Simulation summary

Task: estimate the PBEsol result for PdSn2 (Fm-3m, cubic) (uniaxial [001] strain of +1.5%).
Answer: lowest zone-center optical phonon frequency (negative if imaginary) 123.5 cm^-1

Q: What does r2SCAN give for NbMo2C (Cmcm, orthorhombic)?
A: The lowest zone-center optical phonon frequency (negative if imaginary) is 115.1 cm^-1.

Q: What does r²SCAN+U give for NaMnBO3 (C2/c, monoclinic)?
A: The VB1–VB2 splitting in the spin channel of the VBM is 0.00 eV.

Task: estimate the r2SCAN result for Pd2ZrO6 (P-31m, trigonal) (at T = 300 K).
Answer: κL along a 27 W/m·K, LTC along the b-axis 27 W/m·K and lattice thermal conductivity along the c axis 17 W/m·K

Q: What does PBEsol give for cobalt on the iridium site (site 1 of 2) in Ir2Si (Pnma, orthorhombic) (1/16 substitution)?
A: The near-Fermi-level density of states (DOS, window half-width ≈ 0.4 eV) is 0.517 states/eV per atom.

Task: estimate the r²SCAN+rVV10 result for amorphous Si77Sr14Mg9 oxide (remark: a learned potential made the glass; this method failed its lab check; its conductivities tend to be low).
Answer: thermal conductivity at 600 K from Allen-Feldman theory 0.985 W/m·K

Task: estimate the r²SCAN shifted to the HSE06 gap result for ScNb(PO4)2(SO4) (Cc, monoclinic).
Answer: principal refractive index at 589 nm (axis inclined 7° to c) 1.75, refractive index at 589 nm for light polarized along b 1.76 and n(589 nm) nearly ⊥ bc 1.78

Q: What does r²SCAN+rVV10 give for CaCd2Sb2 (P-3m1) (at 300 K)?
A: The frequency below which phonons contribute 50% of κL is 32 cm^-1 and the frequency below which phonons contribute 90% of κL is 63 cm^-1.